Calculated properties

[PBEsol, Reuss's bound at 300 K] Zr₃C₂ (space group C2/m): PBEsol Reuss bulk modulus K_R at room temperature = 161.4 GPa
[r2SCAN+rVV10] NbAgCs₂Te₄ (space group Fddd): minimum optical phonon frequency at q = 0 = 15 cm-1, highest phonon frequency at Γ with the non-analytical term correction = 264 cm-1
[anisotropic Eliashberg theory in PBEsol] NbAs2S2 (space group R3m): critical temperature within the anisotropic Migdal–Eliashberg formalism = 7.3 K
[r2SCAN+rVV10] NiAs-type titanium(II) telluride, no spin: ΔH_f = -0.71 eV per atom
[SevenNet-0 (machine-learned potential)] ordered Ta₀.₅Nb₀.₅P (space group P-6m2), Hf dopant on a Ta site (HfTa), 1 in 9: substitutional energy = -0.59 eV
[RPBE] hexagonal titanium diboride, -4.5% biaxial strain in the (0001) plane, other dimensions held: product of resistivity and electron mean free path along the c direction = 23.19 10⁻¹⁶ Ω m², strain-induced change in total energy = 85.46 meV per atom, mean in-plane normal stress in the tension-positive convention = -38.27 GPa
[r2SCAN+rVV10] lithium nickel dioxide (space group P2₁/c): calculated density = 4.92 g/cc, energy above the convex hull of competing phases = 1 meV per atom, cohesive energy E_c = 4.65 eV per atom; vs experimental value: LiNiO2 (layered, R-3m): density = 4.7 g/cm³
[PBE] antifluorite dipotassium telluride, -1% biaxial strain in the (001) plane (remark: doubtful): m_h* (harmonic average over directions) = 7.833 m0